Computed values

Task: estimate the r2SCAN result for NbVC2 (space group R-3m).
Answer: L* (CIELAB colour) 73, CIELAB a* 0.00, yellowness (b*) -2 and C* value in CIELAB color space 2

Q: What does r2SCAN give for K4Al3Si3O12Cl sodalite?
A: The electron Fröhlich coupling constant is 2.67, the polaron binding energy E_pol (electron) is 164 meV, the electron polaron mass is 0.90 m₀ and the effective LO phonon energy ħω_LO is 59 meV.